Simulation summary

[HISS+SOC] hcp gold (P63/mmc, no. 194), starting from hexagonal close packing (remark: doubtful: it includes the strain energy of another functional's geometry): structural energy difference ΔE relative to the fcc phase = 31.37 meV/atom